amorphous Al$_{50}$N$_{50}$, $\mathrm{Mg_{Al}}$, mean value for the sites sampled / DFT-HSE06 (remark: this method missed its lab check in oxides; a learned potential made the glass; only 3 of 6 sites gave a value) / vertical charge transition level above the VBM, charge 0 to -1 2.05 eV / E$_{C}$ − E$_{t}$, vertical transition 0 → -1 1.47 eV
amorphous SrTiO3, Ba on Sr's site, mean over sites / DFT-HSE06 (remark: this method missed its lab check; a learned potential made the glass) / vertical charge transition level above the VBM, charge +1 to 0 2.36 eV / E$_{C}$ − E$_{t}$, vertical transition +1 → 0 2.49 eV
amorphous Si3N4, interstitial Fe, mean over sites / DFT-HSE06 (remark: this method missed its lab check in oxides; a learned potential made the glass; only 2 of 6 sites gave a value) / vertical charge transition level above the VBM, charge +1 to 0 3.81 eV / E$_{C}$ − E$_{t}$, vertical transition +1 → 0 0.64 eV
amorphous O$_{57.14}$Al$_{28.57}$Mg$_{14.29}$, $\mathrm{Ti_{Mg}}$, mean value for the sites sampled / DFT-HSE06 (remark: this method missed its lab check; a learned potential made the glass) / vertical charge transition level above the VBM, charge +2 to +1 4.24 eV / E$_{C}$ − E$_{t}$, vertical transition +2 → +1 0.93 eV / vertical charge transition level above the VBM, charge +1 to +2 1.07 eV / E$_{C}$ − E$_{t}$, vertical transition +1 → +2 4.11 eV / vertical charge transition level above the VBM, charge 0 to +1 2.80 eV / E$_{C}$ − E$_{t}$, vertical transition 0 → +1 2.37 eV
amorphous O$_{60}$Ga$_{40}$, $\mathrm{In_{Ga}}$, mean value for the sites sampled / DFT-HSE06 (remark: this method missed its lab check; a learned potential made the glass; only 2 of 6 sites gave a value) / vertical charge transition level above the VBM, charge -1 to -2 4.38 eV / E$_{C}$ − E$_{t}$, vertical transition -1 → -2 -0.63 eV
amorphous Al$_{42.86}$O$_{42.86}$N$_{14.29}$, $\mathrm{Al_{i}}$, mean value for the sites sampled / DFT-HSE06 (remark: this method missed its lab check in oxides; a learned potential made the glass; only 1 of 6 sites gave a value) / vertical charge transition level above the VBM, charge +3 to +2 3.31 eV / E$_{C}$ − E$_{t}$, vertical transition +3 → +2 0.65 eV
amorphous O$_{66.67}$Zr$_{16.67}$Si$_{16.67}$, $\mathrm{N_{i}}$, mean value for the sites sampled / DFT-HSE06 (remark: this method missed its lab check; a learned potential made the glass) / vertical charge transition level above the VBM, charge +1 to 0 4.14 eV / E$_{C}$ − E$_{t}$, vertical transition +1 → 0 1.43 eV / vertical charge transition level above the VBM, charge 0 to +1 0.82 eV / E$_{C}$ − E$_{t}$, vertical transition 0 → +1 4.75 eV / vertical charge transition level above the VBM, charge 0 to -1 5.22 eV / E$_{C}$ − E$_{t}$, vertical transition 0 → -1 0.34 eV
amorphous O$_{71.43}$Ta$_{28.57}$, $\mathrm{C_{i}}$, mean value for the sites sampled / DFT-HSE06 (remark: this method missed its lab check; a learned potential made the glass) / vertical charge transition level above the VBM, charge +3 to +4 0.98 eV / E$_{C}$ − E$_{t}$, vertical transition +3 → +4 3.87 eV / vertical charge transition level above the VBM, charge +1 to +2 2.62 eV / E$_{C}$ − E$_{t}$, vertical transition +1 → +2 2.26 eV / vertical charge transition level above the VBM, charge 0 to +1 2.13 eV / E$_{C}$ − E$_{t}$, vertical transition 0 → +1 2.75 eV